Calculated properties

We ran revTPSS on tetragonal Cu$_{4}$PtNiCo$_{2}$ [P4mm] (remark: another spin order may be lower) and found that its total magnetic moment is 4.01 μB/formula unit. We ran PBE on Cs4HgP2 [R-3m] and found that its total magnetic moment is 0.00 μB/formula unit. When orthorhombic HgIr$_{2}$Tb$_{2}$ [Immm] is calculated with r²SCAN (remark: 4f moments left out), the total magnetic moment is 0.00 μB/formula unit. We ran r²SCAN on tetragonal BeGd$_{2}$B$_{2}$O$_{7}$ [P$\bar{4}$2$_{1}$m] (remark: the magnetic order is undecided) and found that its total magnetic moment is 0.00 μB/formula unit. When rhombohedral AmLi$_{4}$Sb$_{2}$ [R$\bar{3}$m] is calculated with r²SCAN, the total magnetic moment is 7.0 μB/formula unit. We ran r²SCAN on W2Ir2InGa [P-4m2] and found that its total magnetic moment is 0.00 μB/formula unit. We ran r²SCAN on rhombohedral CuY$_{2}$LiTe$_{4}$ [R3m] and found that its total magnetic moment is 0.00 μB/formula unit. We ran r²SCAN on K2CeO3 [C2/m] and found that its total magnetic moment is 0.00 μB/formula unit. We ran r²SCAN+D4 on YBi2O3Cl3 [Pmmn] and found that its total magnetic moment is 0.00 μB/formula unit. We ran r²SCAN on tetragonal FeNiSr$_{2}$N$_{2}$ [P4$_{2}$/mnm] and found that its total magnetic moment is 0.00 μB/formula unit. When B2 PdMn is calculated with r²SCAN (remark: not the ground state), the total magnetic moment is 4.57 μB/formula unit. We ran r²SCAN+rVV10 on tetragonal AlAgPo$_{2}$ [I$\bar{4}$2d] and found that its total magnetic moment is 0.00 μB/formula unit. When cobalt chromite spinel is calculated with r²SCAN, the total magnetic moment is 3.00 μB/formula unit. When orthorhombic VTiBN [Cmcm] is calculated with r²SCAN, the total magnetic moment is 0.00 μB/formula unit. We ran r²SCAN on orthorhombic Sm$_{9}$S$_{8}$F$_{11}$ [Imm2] (remark: 4f moments left out) and found that its total magnetic moment is 0.00 μB/formula unit. When rhombohedral AlInO$_{2}$ [R$\bar{3}$m] is calculated with r²SCANh, the total magnetic moment is 0.00 μB/formula unit. We ran r²SCAN+U on KAgV2Te2O12 [P-3] and found that its total magnetic moment is 0.00 μB/formula unit. We ran r²SCAN on Cu2MnGeS2Te2 [Fmm2] (remark: other calculations of this phase find no net moment) and found that its total magnetic moment is 5.00 μB/formula unit. When Bi2NbO5Cl [P4mm] is calculated with r²SCAN+rVV10, the total magnetic moment is 0.00 μB/formula unit. We ran LDA on orthorhombic Ti$_{2}$RbSbO$_{6}$ [Amm2] and found that its total magnetic moment is 0.00 μB/formula unit. When tetragonal Na$_{5}$ICl$_{4}$ [I4/m] is calculated with r²SCAN, the total magnetic moment is 0.00 μB/formula unit. We ran r²SCAN on trigonal CoIr$_{2}$Ru$_{3}$ [P$\bar{3}$m1] (remark: another spin order may be lower) and found that its total magnetic moment is 2.30 μB/formula unit. When rhombohedral Mn$_{6}$ZnO$_{7}$ [R$\bar{3}$] is calculated with r²SCAN+U, the total magnetic moment is 0.00 μB/formula unit. When Ga3AlN4 [Pm] is calculated with LDA, the total magnetic moment is 0.00 μB/formula unit. When monoclinic NiCuO$_{2}$ [C2/m] is calculated with HSE06 (remark: doubtful: it relaxed to a cell whose proportions differ from the given one's by over 8%; other calculations of this phase find no net moment), the total magnetic moment is 1.0 μB/formula unit. When hexagonal ZrU$_{3}$Sb$_{5}$ [P6$_{3}$/mcm] is calculated with r²SCAN+rVV10, the total magnetic moment is 7.97 μB/formula unit. When CuMnS2 [P63/mmc] is calculated with vdW-DF (remark: another spin order may be lower), the total magnetic moment is 2.03 μB/formula unit. We ran r²SCAN on tetragonal Cu$_{2}$Y [I4/mmm] and found that its total magnetic moment is 0.00 μB/formula unit. We ran r²SCAN on tetragonal Be$_{2}$Pt$_{2}$Tb [I4/mmm] (remark: 4f moments left out) and found that its total magnetic moment is 0.00 μB/formula unit. We ran r²SCAN+U on orthorhombic Mn$_{2}$O$_{3}$ (manganese(III) oxide) [Pbca] and found that its total magnetic moment is 8.0 μB/formula unit. When InZr4N3 [P63/mmc] is calculated with r²SCAN, the total magnetic moment is 0.00 μB/formula unit. When rhombohedral Mo$_{2}$O$_{3}$ (molybdenum(III) oxide) [R$\bar{3}$c] is calculated with r²SCAN+U, the total magnetic moment is 0.00 μB/formula unit.